Formula; Space group; Case; Functional; Remark; Result; expt.
wittichenite-type Cu3S3Sb; -; -; DFT (r2SCAN); -; "crystal density 5.06 g/cm³; ΔE vs. competing phases 38 meV/atom; cohesive energy 3.56 eV/atom"; Cu3S3Sb (skinnerite, monoclinic, P21/c): density 5.07 g/cm³ (single crystal)
Ba4Ca3Mg; P4/mmm; -; DFT (r2SCAN); -; "elastic modulus c11 20.8 GPa; elastic modulus c12 6.3 GPa; elastic modulus c13 11.5 GPa; elastic modulus c33 14.4 GPa; elastic modulus c44 13.5 GPa; elastic modulus c66 5.5 GPa"; -
In2N3Ti4; R-3m; neutral In vacancy defect (Vac_In); DFT (r2SCAN); -; vacancy-induced change in total magnetic moment 0.00 μB; -
BaGe2Ru2; Fddd; -; DFT (r2SCAN); -; "position of the reflectivity dip 670 nm; reflectivity at the dip 42 %"; -
Br8PaPb2; C2/m; -; r2SCAN+rVV10; -; "occupation n_6s per Pb atom 2.0; barycentre of the filled part of the Pb 6s band referenced to the valence band edge Ev -8.28 eV; occupation n_6p per Pb atom 1.3; occupation n_6d per Pa atom 2.2; occupation n_5f per Pa atom 1.8; barycentre of the filled part of the Pa 5f band referenced to the valence band edge Ev -1.26 eV"; -
Ba3OSb; Pm-3m; -; r2SCAN+rVV10; -; "modulus of elasticity in shear 26 GPa; modulus of elasticity 66 GPa"; -
56.8HfO2·28.4ZrO2·5.3Y2O3·9.5SiO2 glass; -; -; r2SCAN+rVV10; "a learned potential made the glass; this method failed its lab check; its conductivities tend to be low"; "kAF (T = 300 K) 0.844 W m-1 K-1; thermal diffusivity D at T = 300 K 0.342 mm²/s"; -
CdCsSmTe3; Cmcm; -; r2SCAN+rVV10 and r2SCAN; -; "electron Fröhlich coupling constant 1.81; electron polaron binding energy Ep 30 meV; e⁻ polaron eff. mass 0.80 m0; Fröhlich coupling constant α for holes 1.68; polaronic binding energy of a hole 28 meV; h⁺ polaron eff. mass 0.63 m0"; -
CuPaSe4Tl2; P2/m; -; hybrid DFT (HSE06); -; computed bandgap energy 0.8 eV; -
CuNi2S2Se; Cmc21; -; DFT (r2SCAN); -; "copper 3d density of states at the Fermi energy per eV per copper atom 0.42; nickel 3d density of states at the Fermi energy per eV per nickel atom 0.75; selenium 4p density of states at the Fermi energy per eV per selenium atom 0.67; sulfur 3p density of states at the Fermi energy per eV per sulfur atom 0.44"; -
C9H10AsNO4; P-1; -; r2SCAN+rVV10; -; "elastic modulus c45 -2.7 GPa; elastic modulus c46 -1.3 GPa; elastic modulus c56 5.2 GPa"; -
C6H15NO8; P21; n-type carriers; HSE06+SOC; The electrons are so heavy that they may hop rather than move in bands, which the calculation assumes; "thermopower at 300 K for a doping level of 1e+18 cm⁻³ -714 uV/K; thermopower at 300 K for a doping level of 1e+19 cm⁻³ -515 uV/K; thermopower at 300 K for a doping level of 1e+20 cm⁻³ -316 uV/K; thermopower at 300 K for a doping level of 1e+21 cm⁻³ -116 uV/K"; -
C6H8FNSe2; P41; -; HSE06+D3; -; cell volume per atom 11 A^3/atom; -
AuBaIrSb2; P4/nmm; -; r2SCAN+rVV10; -; "absorptive part of the interband relative permittivity at 3 eV 9.2; absorptive part of the interband relative permittivity at 5 eV 8.1"; -
AuPdY2; P21/m; -; DFT (r2SCAN); -; "mean atoms-in-molecules (AIM) charge on Y 1.69 e; mean atoms-in-molecules (AIM) charge on Pd -1.63 e; mean atoms-in-molecules (AIM) charge on Au -1.76 e"; -
As2Pt3; C2/c; -; DFT (r2SCAN); -; "absorptive part of the interband relative permittivity at 0.5 eV 81; absorptive part of the interband relative permittivity at 0.75 eV 69; absorptive part of the interband relative permittivity at 1 eV 50; absorptive part of the interband relative permittivity at 1.25 eV 37; absorptive part of the interband relative permittivity at 1.5 eV 30; absorptive part of the interband relative permittivity at 2 eV 21"; -
RbAg3Te2; C2/m; (001) surface, ending in Rb over Te; r2SCAN+rVV10; -; isotropic part of the surface stress tensor (positive for tension) 0.0 N/m; -
B6CaO18SnSr6; R-3; -; DFT (r2SCAN); -; "absolute value of the nuclear quadrupole coupling constant of calcium 1.66 MHz; highest pure quadrupole resonance frequency of calcium 0.356 MHz; Vzz(Sn) 2.62 ×10²¹ V/m²; Sn quadrupolar asymmetry parameter ηQ 0.00; Vzz(B) 2.65 ×10²¹ V/m²; B quadrupolar asymmetry parameter ηQ 0.36"; -
Cu4Sc3Si4; Immm; -; DFT (PBEsol); -; B0 132 GPa; -
YHfB4; P-3m1; Ti substituting for Hf, 1 in 9; TM; doubtful: it includes the strain energy of another functional's geometry; substitutional energy 0.3 eV; -
CoO2Zn; Pna21; -; r2SCANh; -; "computed Eg^dir 1.52 eV; crystal density 5.52 g/cm³"; -
Ag6AlCo; P4/mmm; -; PBEsol+DMFT; -; "maximum PM-phase persistent d-shell moment 1.771 μB; maximum instantaneous local moment of a d shell 1.902 μB"; -
InGaSeS2; Cmc21; -; r2SCAN+rVV10; -; electron effective mass 0.22 m0; -
HgSe2Te4Zn5; P3m1; -; DFT (r2SCAN); -; formation enthalpy -0.5 eV/atom; -
C40H32N2O4; P-1; -; r2SCAN+rVV10; -; formation enthalpy 0.0 eV/atom; -
CsNbO6Pu; Imma; -; r2SCAN+U; -; computed bandgap energy 1.1 eV; -
CaI4Li2; C2/m; -; r2SCAN+D3(BJ)-ATM; -; reciprocal of the direction-averaged inverse hole effective mass 0.821 m0; -
AgBaGdS2Se; Cmcm; -; r2SCAN+rVV10; -; "Vzz(S) 5.27 ×10²¹ V/m²; S quadrupolar asymmetry parameter ηQ 0.22; absolute value of the nuclear quadrupole coupling constant of sulfur 8.85 MHz; highest pure quadrupole resonance frequency of sulfur 4.46 MHz"; -
CaO6V3; P42/nmc; -; r2SCAN+U; -; magnetic moment 0.5 μ_B/atom; -
α-Al2O3; R-3c; F on O's site next to a vacancy of O; hybrid DFT (HSE06); F_O–v_O(-2) has rearranged away from the named sites; total spin moment for q = -2 1 μB; -
Br2ISr; C2/m; -; r2SCAN+rVV10 shifted to the HSE06 gap; -; "computed absorption onset relative to the band gap 0.42 eV; direct-transition absorption onset at α = 10 × 10⁴ cm⁻¹ 3.41 eV; direct absorption coefficient at 589 nm 0.00 per μm; ideal solar conversion efficiency of a 0.5 micron thick PV cell without phonon-assisted absorption 2.9 %"; -
CoRh5Y6; Cmmm; -; r2SCAN+SOC; -; "anisotropy constant K 0.043 MJ/m³; magnetocrystalline anisotropy energy 0.064 meV per magnetic atom"; -